Calculated properties

At the PET-OMAD-S (machine-learned potential) level, CdP₂Rb₂Sr [P4̄m2, No. 115] (remark: without LO-TO splitting) shows a top optical phonon of 267 cm-1. At the r²SCAN level, strontium dicarbide [P1̄, No. 2] shows an energy of formation of -0.08 eV/atom. When SrC2 (I4/mmm) is measured, the formation enthalpy is -18 kcal/mol (298 K). According to HSE06, AlCuNi₂ [P4/mmm, No. 123] has a bulk modulus of 175 GPa. At the r²SCAN level, the Mössbauer signal from 151Eu nuclei in Al₂EuGa₂ [I4/mmm, No. 139] shows an isomer shift against EuF3 (Eu) of -9.8 mm/s, a quadrupole coupling (Eu) of 4.83 mm/s, a field gradient Vzz (Eu) of 3.85 ×10²¹ V/m² and a field gradient's asymmetry (Eu) of 0.00. According to r²SCAN, monoclinic nickel diphosphide [C2/c, No. 15] (at 300 K) has a lattice thermal conductivity within one 100 nm grain (a) of 14 W/(m K), a lattice thermal conductivity within one 100 nm grain (b) of 23 W/(m K) and a lattice thermal conductivity within one 100 nm grain (c) of 27 W/(m K). At the r²SCAN + spin-orbit coupling level, p-type carriers in tungstenite (tungsten disulphide) [P6₃/mmc, No. 194] (remark: The undoped crystal's own electrons and holes change the coefficient by 10 μV/K or more up to 10¹⁸ per cm³ at 900 K, and the second set's often at heavier doping and lower temperature too. Those values hang on the gap, and on giving electrons and holes the same relaxation time. r2SCAN usually makes a gap too narrow. HSE06 gives these bands a gap of 1.60 eV) shows a highest power factor over relaxation time (300 K) of 3.8 ×10¹⁰ W/(m K² s), a highest power factor over relaxation time (600 K) of 12 ×10¹⁰ W/(m K² s) and a highest power factor over relaxation time (900 K) of 24 ×10¹⁰ W/(m K² s). At the r²SCAN level, ZrSn2O6 [P-31m] shows a highest phonon frequency of 728 cm-1, a mean phonon frequency of 371 cm-1, a Debye temperature of the mean phonon frequency of 711 K, a widest phonon gap of 0 cm-1, a zero point energy of 68.9 meV/atom and an isochoric specific heat at 298 K of 0.399 J/(g K). At the r²SCAN, with HSE06's ε∞ level, beta-MnS [F-43m] shows a highest phonon at Γ with LO-TO splitting of 350 cm⁻¹ and a LO phonon at Γ of 350 cm⁻¹. According to r²SCAN, Pt₂Rh [P3̄m1, No. 164] has a field gradient Vzz (Rh) of 2.26 ×10²¹ V/m² and a field gradient's asymmetry (Rh) of 0.00. According to PET-OMat-S (machine-learned potential), the (100) facet of Co₄Ge₄Sn₂Y [I4̄2m, No. 121] (9.8 Å film) has a surface energy of 1.27 J/m2. According to r²SCAN+rVV10, KPtPaTe3 [Cmcm] has a field gradient Vzz (K) of 0.175 ×10²¹ V/m², a field gradient's asymmetry (K) of 0.38, a quadrupole coupling size (K) of 0.255 MHz and a highest NQR line (K) of 0.131 MHz. According to r²SCAN+rVV10 with HSE06 band edges, N replacing Te in NaPrTe₂ [Fd3̄m, No. 227] (in the growth that favours it most) has a formation energy with Fermi level in mid gap of 1.34 eV. At the r²SCAN+U level, CuF₁₂Ra₂V₂ [P1, No. 1] shows a computed band gap of 1.11 eV. At the r²SCAN+rVV10 level, amorphous Sb58Te42 (remark: a learned potential made the glass; this method failed its lab check; its conductivities tend to be low) shows a Allen-Feldman thermal conductivity (600 K) of 0.169 W/(m K). At the HISS level, Ni₂TaZn₃ [P4/mmm, No. 123] shows a density of states within about 0.2 eV of the Fermi level of 0.336 states/eV per atom. According to r²SCAN+rVV10, Cl₄GaNp [R3̄m, No. 166] has an energy above hull of 126 meV/atom, a cohesive energy of 4.08 eV/atom, a density of 4.54 g/cm³ and a formation energy with spin-orbit coupling of -1.832 eV/atom. According to r²SCAN+U+rVV10, CuI₆Zr [C2, No. 5] has an energy above hull of 51 meV/atom, a density of 4.97 g/cm³ and a formation energy with spin-orbit coupling of -0.700 eV/atom. At the PET-MAD-S 1.6 (machine-learned potential) level, Ag₃Bi₄Pd₈Y [I4/mmm, No. 139] (remark: doubtful: it relaxed to a cell whose proportions differ from the given one's by over 8%) shows an energy of formation of -0.25 eV/atom. According to r²SCAN, TaTi₃W [C2/m, No. 12] has a plasma frequency of 2.95 eV, a rms Fermi velocity of 2.21 ×10⁵ m/s, a resistivity times mean free path of 13.8 ×10⁻¹⁶ Ω m², a lowest plasma frequency of 2.76 eV, a highest plasma frequency of 3.16 eV and a resistivity times mean free path along best axis of 12.7 ×10⁻¹⁶ Ω m². According to r²SCAN, CaOSeZn [Pnma, No. 62] has a field gradient Vzz (Se) of -9.25 ×10²¹ V/m² and a field gradient's asymmetry (Se) of 0.21. At the HSE06 level, the In–vacancy complex (In_Sn–V_O) in rutile stannic oxide (remark: shallow levels aren't counted) shows an only stable charge of 1 e. According to r²SCAN with HSE06 band edges, N on O's site in Y6TeO12 [R-3] (site 18f at 0.04 0.18 0.89, in the growth that favours it most) has a formation energy with Fermi level at valence band top (charge +1) of 2.67 eV, a formation energy with Fermi level at valence band top (charge 0) of 3.77 eV and a formation energy with Fermi level at valence band top (charge -1) of 5.82 eV. According to r²SCAN+rVV10, C₅H₁₁IN₂OS [P1̄, No. 2] has an energy above hull of 135 meV/atom, a cohesive energy of 4.14 eV/atom, a density of 1.99 g/cm³ and a formation energy with spin-orbit coupling of -0.275 eV/atom. At the r²SCAN level, neutral P on the Sb site (next to 3 Ga and 1 In) in ordered In₀.₄Ga₀.₆P₀.₆Sb₀.₄ [Cm, No. 8] (30-atom cell) shows a mean outward shift of the defect site's first shell of neighbours of -0.202 Å and a largest shift of a host atom of 0.273 Å.